[r2SCAN] Cu5 Mg6 Rh1 (Cmmm): intraband plasma frequency = 6.76 eV, root mean square (RMS) electron velocity on the Fermi surface = 8.70 ×10⁵ m/s, ρλ = 9.70 ×10⁻¹⁶ Ω m², lowest plasma frequency ω_p = 6.59 eV, largest principal plasma frequency = 6.96 eV, resistivity scaling figure of merit ρλ for the best axis = 9.24 ×10⁻¹⁶ Ω m²
[r2SCAN] MgMnCu4 (F-43m): intraband plasma frequency = 5.95 eV, root mean square (RMS) electron velocity on the Fermi surface = 6.74 ×10⁵ m/s, ρλ = 10.3 ×10⁻¹⁶ Ω m², spin polarisation of the current = 11 %
[r2SCAN] La1 Pt2 Y2 (P4/mbm): intraband plasma frequency = 3.08 eV, root mean square (RMS) electron velocity on the Fermi surface = 3.04 ×10⁵ m/s, ρλ = 17.1 ×10⁻¹⁶ Ω m², lowest plasma frequency ω_p = 3.05 eV, largest principal plasma frequency = 3.14 eV, resistivity scaling figure of merit ρλ for the best axis = 15.6 ×10⁻¹⁶ Ω m²
[r2SCAN] Bi1 S4 Y5 (C2/m): intraband plasma frequency = 3.75 eV, root mean square (RMS) electron velocity on the Fermi surface = 5.21 ×10⁵ m/s, ρλ = 19.4 ×10⁻¹⁶ Ω m², lowest plasma frequency ω_p = 2.92 eV, largest principal plasma frequency = 4.37 eV, resistivity scaling figure of merit ρλ for the best axis = 14.9 ×10⁻¹⁶ Ω m²
[r2SCAN] Ca2Cu3Al5 (Ibam): intraband plasma frequency = 4.94 eV, root mean square (RMS) electron velocity on the Fermi surface = 6.56 ×10⁵ m/s, ρλ = 14.0 ×10⁻¹⁶ Ω m², lowest plasma frequency ω_p = 4.57 eV, largest principal plasma frequency = 5.30 eV, resistivity scaling figure of merit ρλ for the best axis = 12.0 ×10⁻¹⁶ Ω m²
[r2SCAN] BaMg2Pt2 (I4/mmm): intraband plasma frequency = 4.38 eV, root mean square (RMS) electron velocity on the Fermi surface = 6.99 ×10⁵ m/s, ρλ = 18.9 ×10⁻¹⁶ Ω m², lowest plasma frequency ω_p = 3.77 eV, largest principal plasma frequency = 5.40 eV, resistivity scaling figure of merit ρλ for the best axis = 13.2 ×10⁻¹⁶ Ω m²
[r2SCAN] Mn1 Rh1 Te4 Ti1 (P1): intraband plasma frequency = 1.59 eV, root mean square (RMS) electron velocity on the Fermi surface = 2.59 ×10⁵ m/s, ρλ = 53.5 ×10⁻¹⁶ Ω m², lowest plasma frequency ω_p = 1.17 eV, largest principal plasma frequency = 1.86 eV, resistivity scaling figure of merit ρλ for the best axis = 41.5 ×10⁻¹⁶ Ω m²
[r2SCAN] Hf7Zr3 (Immm): intraband plasma frequency = 3.60 eV, root mean square (RMS) electron velocity on the Fermi surface = 3.27 ×10⁵ m/s, ρλ = 13.4 ×10⁻¹⁶ Ω m², lowest plasma frequency ω_p = 3.39 eV, largest principal plasma frequency = 3.78 eV, resistivity scaling figure of merit ρλ for the best axis = 12.5 ×10⁻¹⁶ Ω m²